Computed values

We ran r²SCAN on CsAu3 [No. 191] (element: Au) and found that its mean screening shift of Au 4f7/2 is 0.31 eV.